Simulation summary

- Cu4Ta3 (space group I4/mmm): DFT-r2SCAN average DOS within approximately ±0.2 eV of the Fermi level 0.686 states/eV per atom
- AsCu3Te4 (space group I-42m): rev-vdW-DF2+SOC average DOS within approximately ±0.2 eV of the Fermi level 0.355 states/eV per atom
- CoIr4Mo3 (space group Cmm2): r2SCAN+rVV10 average DOS within approximately ±0.2 eV of the Fermi level 0.969 states/eV per atom
- C5Si2TiV2 (space group P3m1), at the lattice parameters of TiNb2Si2C5: DFT-r2SCAN average DOS within approximately ±0.2 eV of the Fermi level 0.487 states/eV per atom
- ordered Ta2Ge0.5Si0.5 (space group I422), at the lattice parameters of Hf4GeSi: SCAN+rVV10 average DOS within approximately ±0.2 eV of the Fermi level 0.587 states/eV per atom
- NbMoSSe3 (space group P3m1): PBEsol+SOC average DOS within approximately ±0.2 eV of the Fermi level 0.465 states/eV per atom
- Ti2VSn (space group Ama2): WC average DOS within approximately ±0.2 eV of the Fermi level 1.679 states/eV per atom
- Co3Mn2Ni2Pt (space group Pmm2): DFT (LDA) average DOS within approximately ±0.2 eV of the Fermi level 1.775 states/eV per atom, spin polarization near EF 8.21 %, max. atomic spin moment ms 2.744 μ_B
- Au2BaSn2 (space group I4/mmm): DFT-PBEsol average DOS within approximately ±0.2 eV of the Fermi level 0.450 states/eV per atom, arithmetic mean of the Voigt and Reuss shear moduli 23.00 GPa, Hill Young's modulus EH 62.05 GPa, C11 95.27 GPa, C12 45.67 GPa, C13 61.68 GPa
- RuTi2 (space group I4/mmm): LDA (VWN) average DOS within approximately ±0.2 eV of the Fermi level 1.028 states/eV per atom, average band velocity magnitude at EF 3.019 10⁵ m/s
- Al3As2InN2 (space group P3m1): DFT-HSE06 average DOS within approximately ±0.2 eV of the Fermi level 0.037 states/eV per atom, arithmetic mean of the Voigt and Reuss shear moduli 44.62 GPa, Hill Young's modulus EH 117.1 GPa, C11 155.9 GPa, C12 79.55 GPa, C13 64.39 GPa
- TaN (space group Pm-3m): DFT (LDA) average DOS within approximately ±0.2 eV of the Fermi level 0.716 states/eV per atom
- Ba2GaMg4Sn3 (space group P-4m2): PBEsol+D3(BJ) average DOS within approximately ±0.2 eV of the Fermi level 0.388 states/eV per atom
- (101)-oriented body-centered tetragonal Sn surface (space group I4/mmm), slab thickness = 10.3 Å: MVS (remark: doubtful) average DOS within approximately ±0.2 eV of the Fermi level 0.490 states/eV per atom
- Al3Zn2 (space group P-3m1), at the lattice parameters of Au2Al3: DFT-PBEsol (remark: doubtful) average DOS within approximately ±0.2 eV of the Fermi level 0.444 states/eV per atom
- (0001)-oriented Ge2Hf surface (space group P6_222), slab thickness = 16.3 Å: DFT (LDA) (remark: doubtful) average DOS within approximately ±0.2 eV of the Fermi level 0.474 states/eV per atom
- Ge2MoTi2 (space group P4/mbm): DFT-HSE06 average DOS within approximately ±0.2 eV of the Fermi level 0.261 states/eV per atom, C13 98.86 GPa, C33 259.6 GPa, C44 122.0 GPa
- Bi2In4NP (space group P3m1): DFT-r2SCAN (remark: doubtful: this method may have relaxed the cell to another structure than the given one) average DOS within approximately ±0.2 eV of the Fermi level 0.256 states/eV per atom
- Hf4RhIn (space group P4/mmm): DFT-r2SCAN average DOS within approximately ±0.2 eV of the Fermi level 0.590 states/eV per atom, Drude ħω_p (rms average over x, y and z) 3.813 eV, unscreened plasma energy in the basal plane 4.391 eV, bare c-axis plasma frequency ωp,c 2.251 eV, ⟨ρλ⟩ (orientational average) 16.50 10⁻¹⁶ Ω m², in-plane ρ0 × λ (⊥ c) 12.53 10⁻¹⁶ Ω m²
- MgRh5 (space group R32), +2.4% biaxial strain in the (0001) plane: WC average DOS within approximately ±0.2 eV of the Fermi level 1.482 states/eV per atom
- Au2InSb (space group Pm), +1.5% uniaxial strain parallel to [010]: DFT-PBEsol average DOS within approximately ±0.2 eV of the Fermi level 0.395 states/eV per atom, average band velocity magnitude at EF 9.064 10⁵ m/s, energy difference ΔE with respect to the unstrained lattice 0.785 meV/atom, stress along the uniaxial loading direction (positive for tension) 0.570 GPa
- NbRuSi2 (space group P4/nmm): PBEsol+SOC average DOS within approximately ±0.2 eV of the Fermi level 0.634 states/eV per atom
- (110)-oriented Al2NbNi surface (space group P4/mmm), slab thickness = 6.0 Å: DFT-HSE06 average DOS within approximately ±0.2 eV of the Fermi level 0.528 states/eV per atom
- AlAsGaN (space group P3m1): DFT (LDA) average DOS within approximately ±0.2 eV of the Fermi level 0.143 states/eV per atom
- RhRu4Ni3 (space group P2/m): DFT-HSE06 average DOS within approximately ±0.2 eV of the Fermi level 0.852 states/eV per atom, arithmetic mean of the Voigt and Reuss shear moduli 149.6 GPa, Hill Young's modulus EH 382.4 GPa, Poisson's ratio (Voigt–Reuss–Hill average) 0.278, vL (polycrystal) 6.527 km s⁻¹, polycrystalline transverse sound velocity 3.618 km s⁻¹
- CNRuW (space group I4_1md), at the lattice parameters of TiWCN: vdW-DF2 average DOS within approximately ±0.2 eV of the Fermi level 0.978 states/eV per atom
- MnN2Pd (space group I-42d): DFT-PBEsol average DOS within approximately ±0.2 eV of the Fermi level 0.738 states/eV per atom
- N2NbRuZr (space group R3m): DFT-PBEsol average DOS within approximately ±0.2 eV of the Fermi level 0.554 states/eV per atom
- (110)-oriented Ge2In4Sr3 surface (space group C2/m), slab thickness = 4.3 Å: DFT-r2SCAN average DOS within approximately ±0.2 eV of the Fermi level 0.547 states/eV per atom
- DyAuPd4 (space group F-43m): rev-vdW-DF2+U+SOC average DOS within approximately ±0.2 eV of the Fermi level 0.608 states/eV per atom, max. atomic spin moment ms 4.886 μ_B, largest orbital moment magnitude on any atom 2.143 μ_B
- Rh2NiSb (space group I4/mmm): DFT-r2SCAN average DOS within approximately ±0.2 eV of the Fermi level 0.891 states/eV per atom, average band velocity magnitude at EF 3.130 10⁵ m/s, spin polarization near EF -61.82 %, max. atomic spin moment ms 0.721 μ_B
- Pd2TeSe6 (space group P-31m), (0001) surface, 9.7 Å film: MVS average DOS within approximately ±0.2 eV of the Fermi level 0.422 states/eV per atom